{"formula": "Zn4S3Se", "sg": "P3m1", "xc": "MACE-MPA-0 (machine-learned potential)", "conventional cell volume [Å³]": 337.7, "number of atoms in the cell": 16}
{"formula": "MoWSe2Te2", "sg": "P3m1", "xc": "PET-MAD-S 1.6+D3(BJ) (machine-learned potential)", "cell volume (6 atoms) [Å³]": 136.8}
{"formula": "Al3Pt", "sg": "P-3m1", "xc": "DFT (r2SCAN)", "unit-cell volume (Z = 1) [Å³]": 62.21}
{"formula": "Hf3SiO8", "sg": "I-42m", "xc": "SevenNet-0 (machine-learned potential)", "volume of the conventional unit cell [Å³]": 256.2, "number of formula units Z": 2, "volume per atom [Å³]": 10.67}
{"formula": "GaRhHfSc", "sg": "P4mm", "xc": "DFT (r2SCAN)", "volume of the unit cell (4 atoms) [Å³]": 71.08}
{"formula": "InP", "xc": "PET-MAD-S 1.6 (machine-learned potential)", "cell volume [Å³]": 205.7, "number of atoms in the cell": 8}
{"formula": "SnAuNi3Ag", "sg": "R3m", "xc": "DFT (r2SCAN)", "conventional cell volume (hexagonal axes, 18 atoms) [Å³]": 268.7, "volume per atom [Å³]": 14.93}
{"formula": "BAsO3", "sg": "R3c", "xc": "hybrid DFT (HSE06)", "conventional cell volume (hexagonal axes, 30 atoms) [Å³]": 460.5}
{"formula": "Mg3As2", "sg": "R-3c", "xc": "DFT (r2SCAN)", "unit cell volume (hexagonal axes, Z = 6) [Å³]": 675.9}
{"formula": "Ga2Hg4Te6IBr", "sg": "Cm", "xc": "r2SCAN+rVV10", "volume of the conventional unit cell [Å³]": 942.2, "number of atoms in the cell": 28}
{"formula": "Ag32Sn7MoSe32", "sg": "Cm", "xc": "r2SCAN+rVV10", "unit cell volume [Å³]": 3479, "number of formula units Z": 2}
{"formula": "Ga2CuV", "sg": "P4/mmm", "xc": "DFT (r2SCAN)", "unit cell volume (Z = 1) [Å³]": 53.34}
{"formula": "ordered Ga0.8Al0.2Sb", "sg": "Imm2", "xc": "DFT (r2SCAN)", "conventional cell volume [Å³]": 580.0, "number of atoms in the cell": 20}
{"formula": "FeSi-type OsSi", "xc": "r2SCAN+rVV10", "unit-cell volume [Å³]": 107.6, "number of atoms in the cell": 8, "volume per atom [Å³]": 13.45}
{"formula": "CdAuCs", "sg": "Imm2", "xc": "r2SCANh", "cell volume V (12 atoms) [Å³]": 396.6}
{"formula": "Mn5LiO8", "sg": "I-4m2", "xc": "DFT (r2SCAN)", "volume of the unit cell [Å³]": 292.6, "number of formula units Z": 2, "volume per atom [Å³]": 10.45}